Calculated properties

[HSE06] Mg2CdZn2O5 (magnesium cadmium zinc oxide) in R3m, No. 160: cell volume per atom = 12.7 Å³ per atom
[r2SCAN] Na2Sc(CO3)(PO4) in P21/m, No. 11: average Bader charge of Na = 0.90 e, average Bader charge of Sc = 2.16 e, average Bader charge of C = 2.37 e, average Bader charge of P = 3.88 e, average Bader charge of O = -1.46 e
[r2SCAN] BaBiGaO4 in P21/m (remark: without LO-TO splitting): highest-frequency Γ mode without LO–TO splitting = 679 cm-1
[r2SCAN] UNpN2 (uranium neptunium nitride) in R-3m, No. 166: cell volume per atom = 14.7 Å³ per atom
[HSE06+SOC] SrGa2Sb2O7 in R32, holes: (PF/τ)_max (300 K) = 7.5 ×10¹⁰ W/(m K² s), (PF/τ)_max (600 K) = 20 ×10¹⁰ W/(m K² s), (PF/τ)_max (900 K) = 27 ×10¹⁰ W/(m K² s)
[r2SCAN] Ta3Fe2Si (tantalum iron silicide) in C2, No. 5: cell volume per atom = 14.4 Å³ per atom
[r²SCAN+D3(BJ)] Ba2MgMoO6 (barium magnesium molybdenum oxide) in Fm-3m, No. 225: mean high-frequency relative permittivity = 4.542, static refractive index n(0) averaged over directions = 2.131, refractive index difference ne − no = 0.000
[r²SCAN+rVV10] GeSiSe3 in C2/m, No. 12, absolute temperature 600 K: κL along a in a single 100 nm grain = 1.4 W m⁻¹ K⁻¹, κL along b in a single 100 nm grain = 4.0 W m⁻¹ K⁻¹, intragrain lattice thermal conductivity along c for a grain size of 100 nm = 0.33 W m⁻¹ K⁻¹
[r²SCAN+rVV10] CsPb2InCl8 in P-1: occupied In 5s band centre relative to the VBM = -6.33 eV, electron occupation of the 5p subshell per indium atom = 1.4, electron occupation of the 3p subshell per chlorine atom = 5.5, occupied Cl 3p band centre relative to the VBM = -1.56 eV
[r2SCAN] Fe2AlGe (iron aluminum germanide) in Fm-3m, No. 225: ħω_p (intraband, unscreened) = 4.32 eV, ħω of the lowest plasmon = 20.34 eV, αs (opaque sample) = 50 %, light transmittance τv of a 10 nm layer = 24 %, avg. Im ε_inter for λ from 800 to 2500 nm = 14
[HSE06] BaBiN3 in Pm-3m: cell volume per atom = 16.4 Å³ per atom
[r2SCAN] CuAlO(AsO4) in P21/c: energy separation to the next valence band of the same spin = 0.00 eV
[r2SCAN] Y-Ni-Ga compound Y4Ni3Ga in Pmm2, No. 25: ωp = 3.03 eV, rms band velocity at the Fermi level = 3.55 ×10⁵ m/s, product of resistivity and mean free path = 20.4 ×10⁻¹⁶ Ω m², smallest principal plasma frequency = 1.67 eV, maximum plasma energy ħω_p = 3.79 eV, resistivity scaling figure of merit ρλ for the best axis = 13.1 ×10⁻¹⁶ Ω m²
[optB86b-vdW] Nb3Si2Se4S2F6 in P3: cell volume per atom = 18.9 Å³ per atom
[r2SCAN] Ca3MoN3 (calcium molybdenum nitride) in Cmcm, No. 63: formation enthalpy = -1.06 eV per atom
[r²SCAN+rVV10] a-S0.38As0.31Ge0.31 (remark: a learned potential made the glass; this method failed its lab check; its conductivities tend to be low): 100 K thermal conductivity by the Allen-Feldman (AF) method = 0.183 W m⁻¹ K⁻¹, 150 K thermal conductivity by the Allen-Feldman (AF) method = 0.200 W m⁻¹ K⁻¹, 200 K thermal conductivity by the Allen-Feldman (AF) method = 0.208 W m⁻¹ K⁻¹, 250 K thermal conductivity by the Allen-Feldman (AF) method = 0.213 W m⁻¹ K⁻¹, 400 K thermal conductivity by the Allen-Feldman (AF) method = 0.218 W m⁻¹ K⁻¹, 500 K thermal conductivity by the Allen-Feldman (AF) method = 0.219 W m⁻¹ K⁻¹
[r²SCAN+rVV10] Pd2TiTe3 in P21/m: calculated band gap Eg = 0.00 eV
[r2SCAN] Y2In3 in Fdd2: B0 = 64 GPa
[r2SCAN] Ca-Mg-Cu compound Ca3MgCu3 in Cmcm, No. 63: single-crystal elastic constant C11 = 62.7 GPa, single-crystal elastic constant C12 = 35.1 GPa, single-crystal elastic constant C13 = 37.2 GPa, single-crystal elastic constant C22 = 52.6 GPa, single-crystal elastic constant C23 = 29.4 GPa, single-crystal elastic constant C33 = 59.6 GPa
[PBEsol] W-Ru-Ir compound WRuIr2 in Amm2, No. 38: min. optical phonon freq. at Γ (imag. as negative) = 109.5 cm-1, λep = 0.261, electron mean free path λ (300 K) = 13.29 nm
[r2SCAN] Y8Se in P-62m: density of states at the Fermi level = 0.76 per eV per atom
[r2SCAN] Sc3Rh2Si4 (scandium rhodium silicide) in Pnma, No. 62: calculated band gap Eg = 0.00 eV
[r2SCAN] Zn6ScHfN6 (zinc scandium hafnium nitride) in P-3m1, No. 164: cell volume per atom = 11.5 Å³ per atom
[HSE06] In2HfI4Br2 in C2/m, No. 12: calculated lowest direct bandgap = 2.91 eV, calculated Eg (with SOC) = 2.61 eV, calculated smallest direct gap including spin–orbit coupling (SOC) = 2.76 eV